Simulation summary

When Hg2Pd2O7 (Fd-3m) is calculated with r²SCAN, the density ρ is 9.24 g/cc, the energy above the lowest-energy combination of other phases is 83 meV per atom, the cohesive energy is 2.99 eV atom⁻¹ and the N(EF) is 0.45 per eV per atom.
When PbBi2Se4 (R-3m) is calculated with vdW-DF-cx, the density ρ is 7.86 g/cc and the energy above the lowest-energy combination of other phases is 0 meV per atom.
When ScCu2Si2 (I4/mmm) is calculated with r²SCAN, the density ρ is 5.23 g/cc, the energy above the lowest-energy combination of other phases is -35 meV per atom, the cohesive energy is 4.76 eV atom⁻¹ and the N(EF) is 0.20 per eV per atom.
We ran r²SCAN+rVV10 on amorphous Al50Si38Zr12 oxide (remark: a learned potential made the glass) and found that its density ρ is 3.02 g/cc.
When HfZr2N (C222_1) is calculated with r²SCAN, the density ρ is 8.64 g/cc, the energy above the lowest-energy combination of other phases is 2 meV per atom, the cohesive energy is 6.68 eV atom⁻¹ and the N(EF) is 0.34 per eV per atom.
When amorphous Ge15Se15Te70 is calculated with r²SCAN+rVV10 (remark: a learned potential made the glass), the density ρ is 5.277 g/cc, the E is 18.406 GPa, the mean coordination is 2.413, the mean bond length ⟨d⟩ is 2.670 Å and the formation energy per atom (E_form) is 0.040 eV atom⁻¹.
When Au2V2O7 (C2/c) is calculated with r²SCAN+U, the density ρ is 5.68 g/cc and the energy above the lowest-energy combination of other phases is 105 meV per atom.
We ran r²SCAN on ReNi (P4/mmm) and found that its density ρ is 16.20 g/cc, its energy above the lowest-energy combination of other phases is 177 meV per atom, its cohesive energy is 5.91 eV atom⁻¹ and its N(EF) is 1.18 per eV per atom.